First-principles data

Compound	Space group	System	Method	Largest spin moment on one atom [μB]
AlFeLa2O6	C2/m, monoclinic	biaxially strained by +3% in the (001) plane	r²SCAN0	4.269